Simulation summary

1. Pt₅P₂ in C2/c, No. 15, (1 1 0) slab, terminated by Pt over Pt and P: DFT-r2SCAN electron work function 5.16 eV
2. LaNi₅Ge₂ in Immm, No. 71, (1 0 3) slab, without spin polarization: DFT-r2SCAN electron work function 4.01 eV
3. TiNb5Ir2 in P-4m2, (100) surface, ending in Nb over Nb2Ir: DFT-r2SCAN electron work function 3.79 eV
4. Sc₃Fe₂Si₃ in Cmcm, No. 63, (0 0 1) slab, terminated by ScSi over Sc: DFT-r2SCAN electron work function 3.55 eV
5. LaIr₂GaP in P4/nmm, No. 129, (1 0 0) slab, terminated by LaIr₂GaP over LaIr₂GaP: DFT-r2SCAN electron work function 3.81 eV
6. Ti₅AlSb₂ in I4/mcm, No. 140, (1 0 0) slab: DFT-r2SCAN electron work function 4.19 eV
7. Li₂PdIn in F4̄3m, No. 216, (1 1 0) slab: r2SCAN+rVV10 electron work function 3.92 eV
8. Cr in Im-3m, (100) surface, ending in Cr over Cr: DFT-r2SCAN electron work function 3.73 eV [measured: work function = 4.46 eV (single crystal, (100) face)]
9. Pt₄B in R3̄m, No. 166, (011̄2) slab, terminated by 2 Pt over Pt₂B: DFT-r2SCAN electron work function 5.51 eV
10. D03 Fe₃Ge, (1 1 0) slab, terminated by Fe₃Ge over Fe₃Ge: DFT-r2SCAN electron work function 4.62 eV
11. Ta₄WCr in P4/mmm, No. 123, (1 1 0) slab, 4.5 Å thick: DFT-r2SCAN electron work function 4.64 eV
12. WRh₂Co, (100)-oriented slab, thickness ≈ 8 Å, indexed as {0001} in the underlying hexagonal cell, Ir substituted for the outermost Co: DFT-PBEsol electron work function 5.44 eV